First-principles data

Q: What does HSE06+D3 give for an isolated sheet of Pt3TeS4Se [R3] (2-layer slab)?
A: The cleavage energy Ecl is 0.45 J m-2.

Task: estimate the BEEF-vdW result for a sheet of BiSb2Te4 [R-3m] (1 layer) (remark: doubtful: differences from other cells or methods may come from unequal k-meshes, smearings or other settings).
Answer: cleavage energy Ecl 0.22 J m-2

Q: What does rVV10 give for a sheet of Sn4GeS5Se5 [Cm] (1 layer)?
A: The cleavage energy Ecl is 0.38 J m-2.

Task: estimate the PET-OMAD-S+D3(BJ) (machine-learned potential) result for an isolated sheet of SbAsTe3 [Pnma] (2-layer slab).
Answer: cleavage energy Ecl 0.85 J m-2